compound & symmetry & system & lab value & method & remark & formation energy [eV/atom] \\
\hline
PrNi5 & P6/mmm & - & formation enthalpy = -161 kJ/mol (298 K, uses interpolated dissolution enthalpy for Pr, aluminium solution calorimetry) & optB86b-vdW & - & -0.3 \\
tetragonal AlMnPd$_6$ & P4/mmm, No. 123 & - & - & DFT-LDA & doubtful: it includes the strain energy of another functional's geometry & -0.4 \\
triclinic C$_{19}$H$_{13}$BrO$_3$S & P$\bar{1}$, No. 2 & - & - & r²SCAN+rVV10 & - & -0.1 \\
MgNi2O4 & Fd-3m & - & - & OFR2 & doubtful: it includes the strain energy of another functional's geometry & -1.5 \\
Cu$_2$Cd$_{0.7}$Zn$_{0.3}$GeTe$_4$ & I$\bar{4}$2m, No. 121 & random alloy & - & r²SCAN+rVV10 & - & -0.2 \\
In2Ge2S7 & C2/m & - & - & DFT (PBEsol) & - & -0.3 \\
triclinic Pd$_2$Sn$_2$Te$_7$Se & P1, No. 1 & - & - & MS-B86bl & doubtful: it includes the strain energy of another functional's geometry & -0.2 \\
NaSrSn2 & Cmcm & - & - & r2SCAN meta-GGA & - & -0.5 \\
orthorhombic zinc cyanamide (ZnCN$_2$) & Cmc2$_1$, No. 36 & - & - & r²SCAN+rVV10 & - & -0.2 \\
tetragonal Ta$_2$NbRu$_3$ & P4/mmm, No. 123 & - & - & DFT (PBEsol) & - & -0.3 \\
TiCoPdCu & P4mm & - & - & r2SCAN meta-GGA & - & -0.3 \\
hexagonal SrZn$_5$ & P6/mmm, No. 191 & - & - & PET-OMAD-S (machine-learned potential) & - & -0.2 \\
rhombohedral TaW$_2$B$_6$ & R$\bar{3}$m, No. 166 & - & - & N12 & - & -0.5 \\
tetragonal Cd$_2$La$_3$In & P4/mmm, No. 123 & - & - & r²SCAN+rVV10 & - & -0.5 \\
Ba2GdNbO6 & I4/m & - & - & r²SCAN+D4 & - & -3.4 \\
orthorhombic Np$_2$Au$_3$Al$_4$Si$_2$ & Cmmm, No. 65 & - & - & r2SCAN meta-GGA & - & -0.6 \\
monoclinic Ag$_2$SiS$_3$ & Cc, No. 9 & - & - & PBEsol+D3 & - & -0.4 \\
Gd4Si3S12 & P21/c & - & - & r2SCAN meta-GGA & - & -1.6 \\
monoclinic BaSr$_4$N$_2$S$_2$ & C2/m, No. 12 & - & - & MACE-MPA-0 (machine-learned potential) & - & -1.2 \\
tetragonal MnSn$_2$O$_6$ & P4$_2$/mnm, No. 136 & - & - & HSE06 hybrid DFT & - & -1.6 \\
BiPaMoO6 & P-31c & - & - & r2SCAN meta-GGA & - & -2.4 \\
monoclinic Y$_3$Ag$_2$Sn$_4$ & C2/m, No. 12 & - & - & r2SCAN meta-GGA & - & -0.6 \\
tetragonal ordered ScAl$_{0.5}$Ga$_{0.5}$ & P4/mmm, No. 123 & - & - & PET-OMAD-S (machine-learned potential) & - & -0.5 \\
monoclinic TiMnSe$_4$ & C2/m, No. 12 & - & - & SevenNet-0 (machine-learned potential) & doubtful: it includes the strain energy of another functional's geometry & -0.7 \\